| Crystal | Symmetry | Theory | Result |
|---|---|---|---|
| niobium vanadium oxide (NbVO4) | P2_1/c | r2SCAN+U | magnetic moment 0.00 μB/formula unit |
| Zr5In7Ga5Sn3 intermetallic | I4/m | r2SCAN | net magnetic moment per formula unit 0.00 μB |
| tin molybdenum oxide (SnMo2O7) | P2_1/c | r2SCAN+rVV10 | magnetic moment 0.12 μB/formula unit |
| calcium yttrium telluride (CaY2Te4) | C2/m | r2SCAN+rVV10 | total spin moment 0.00 μB/formula unit |